crystal & symmetry & functional & result \\
\hline
C20H12F6O4 & P-1 & r²SCAN+rVV10 & electron mass (along a) 2.0 m_e \\
VRhIr & Cmcm, #63 & r2SCAN meta-GGA & reflectance (450 nm) 67 %; reflectance (550 nm) 66 %; reflectance (633 nm) 64 %; reflectance (650 nm) 64 % \\